Calculated properties

- trigonal MgPb2S3 in P-3m1: LDA CBM effective mass 0.27 mₑ
- marcasite-type ruthenium ditelluride in Pnnm: r²SCAN CBM effective mass 0.77 mₑ
- monoclinic Pb2ZnSe3 in Cc: LDA CBM effective mass 0.50 mₑ
- triclinic Y4Ta2O11 in P-1: PBEsol (remark: doubtful: the cell isn't fully relaxed) CBM effective mass 2.53 mₑ
- LaSeBr in Pnma: MVS CBM effective mass 1.01 mₑ
- orthorhombic SrErCuTe3 in Cmcm: r2SCAN+rVV10 CBM effective mass 0.51 mₑ
- cubic K4UTa3O12 in Im-3m: r2SCAN+U CBM effective mass 1.00 mₑ
- tetragonal Rb2MnSnS4 in I-4: r2SCAN+rVV10 CBM effective mass 2.00 mₑ
- tetragonal Y3O4At in P4/mmm: PBEsol CBM effective mass 0.84 mₑ
- monoclinic KNaIn2I4 in P2/m: r²SCAN (remark: doubtful) CBM effective mass 0.40 mₑ
- MgPbSe2 in P-3m1: vdW-DF3-opt2 CBM effective mass 0.27 mₑ
- monoclinic Cs3RbRe2O8 in C2/m: r²SCAN CBM effective mass 9.00 mₑ